First-principles data

1. NaNbO2F2 (P21/c), at 300 K: r²SCAN cubic anharmonicity of the forces at classical thermal amplitudes as a percentage of the harmonic term 17, percentage contribution of four-phonon processes to the scattering of heat-carrying phonons 14, Wigner coherence term as a percentage of total κ_L 26